Calculated properties

Compound & Functional & Areal energy density of the interface [J/m2] \\
\hline
Au on top of CdSe (000-1) & r²SCAN & 0.561 \\
α-FeSi2 on top of Si (110), with segregated Ga & r²SCAN & 1.26 \\